[r²SCAN] Hf₃CoAl₃Ge₂ (No. 189): unit cell volume = 148.2 Å³, number of atoms in the cell = 9
[r²SCAN] Ga2PSb (P-4m2): volume of the conventional unit cell = 97.17 Å³, number of formula units Z = 1, volume per atom = 24.29 Å³
[PET-MAD-S 1.6 (machine-learned potential)] PbSiCSn (P3m1): unit cell volume (Z = 1) = 87.92 Å³, volume per atom = 21.98 Å³
[GGA-PBE] Mo4Ag (Fmmm): cell volume V (Z = 4) = 323.2 Å³
[MACE-MPA-0 (machine-learned potential)] ZrMnGe (No. 139): unit-cell volume = 201.7 Å³, number of formula units Z = 4
[SevenNet-l3i5 (machine-learned potential)] Al₃InSb₂As₂ (No. 25): volume of the unit cell (8 atoms) = 228.2 Å³
[TM] B19 nickel titanium: cell volume (4 atoms) = 52.64 Å³
[r²SCAN] ThRu₂Al₁₀ (No. 63): volume of the conventional unit cell (52 atoms) = 850.7 Å³
[PET-OMat-S (machine-learned potential)] lead zirconium oxide (PbZrO₃) (No. 148): unit cell volume (hexagonal axes) = 547.3 Å³, number of formula units Z = 6
[r²SCAN] CoSc₃O₆ (No. 148): unit cell volume (hexagonal axes, Z = 6) = 658.2 Å³
[r²SCAN+rVV10] LiHo(CN₂)₂ (No. 12): unit cell volume = 430.1 Å³, number of formula units Z = 4, volume per atom = 13.44 Å³
[AM05] HfTi2 (P-6m2): unit-cell volume = 54.23 Å³, number of formula units Z = 1